Crystal & Space group & System & Functional & Remark & Formation energy E$_f$ [eV] \\
\hline
Rb$_2$ThPbS$_4$ & P2/m, No. 10 & neutral vacant thorium site, 32-atom supercell, referenced to the pure elements & DFT-r2SCAN & - & 10.3 \\
KAgZrF$_6$ & P312, No. 149 & neutral interstitial hydrogen, 27-atom supercell, referenced to the pure elements & PET-OMat-S (machine-learned potential) & - & 0.9 \\
MnFe5CoNi & Immm & neutral Ni-on-Co antisite, 32-atom cell, from the pure elements & DFT-PBEsol & - & 0.3 \\
MoRh$_7$ & Fm$\bar{3}$m, No. 225 & neutral rhodium on the molybdenum site, 32-atom supercell, Mo-rich conditions & DFT-HSE06 & doubtful: it includes the strain energy of another functional's geometry & 1.0 \\
kotulskite (PdTe) & P63/mmc & neutral Pd interstitial, 32-atom cell, Te-rich & DFT-HSE06 & doubtful: it includes the strain energy of another functional's geometry & 1.1 \\
BaCe$_2$ZnS$_5$ & I4/mcm, No. 140 & neutral vacant barium site, 36-atom supercell, referenced to the pure elements & DFT-r2SCAN & - & 5.2 \\
Ba$_2$SrMg & P4mm, No. 99 & neutral vacant barium site (13-fold site), 32-atom supercell, referenced to the pure elements & mBEEF & - & 1.4 \\
Rb$_2$HgSe & Fm$\bar{3}$m, No. 225 & neutral vacant selenium site, Se-rich conditions & r2SCAN+rVV10 & - & 3.8 \\
ScInGaN$_3$ & P3m1, No. 156 & neutral vacant scandium site (site 1 of 2), 36-atom supercell, referenced to the pure elements & r2SCAN-L & doubtful: it includes the strain energy of another functional's geometry & 9.5 \\
ordered Sc$_{0.5}$In$_{0.25}$Al$_{0.25}$N & P4/mmm, No. 123 & neutral vacant indium site, 32-atom supercell, referenced to the pure elements & DFT-r2SCAN & - & 4.4 \\
Hf$_2$TiVO$_8$ & Pmmm, No. 47 & neutral vacant oxygen site (next to 1 Hf and 2 Ti), 36-atom supercell, referenced to the pure elements & r2SCAN+rVV10 & - & 4.8 \\
ordered WS$_{0.25}$Te$_{1.75}$ & Cm, No. 8 & neutral vacant tungsten site (site 2 of 4), 24-atom supercell, referenced to the pure elements & rev-vdW-DF2 & doubtful: it includes the strain energy of another functional's geometry & 2.2 \\
Hf$_3$Zr$_3$PdSb$_2$ & P31m, No. 157 & neutral palladium on the antimony site, 27-atom supercell, referenced to the pure elements & PET-OMAD-S (machine-learned potential) & - & 1.5 \\
ordered In$_{0.5}$Ga$_{0.5}$S$_{0.25}$Te$_{0.75}$ & R3m, No. 160 & neutral gallium on the tellurium site (next to 6 Ga), 32-atom supercell, referenced to the pure elements & PET-MAD-S 1.6 (machine-learned potential) & - & 0.8 \\
In$_2$AlSb$_3$ & Pmmn, No. 59 & neutral aluminum interstitial, 24-atom supercell, referenced to the pure elements & DFT-r2SCAN & doubtful: it includes the strain energy of another functional's geometry & 1.2 \\
Al4 Ga1 In1 P6 & P3m1 & neutral aluminum-site vacancy (V$_{Al}$) (site 2 of 4), 36-atom cell, from the pure elements & MACE-MPA-0 (machine-learned potential) & - & 3.8 \\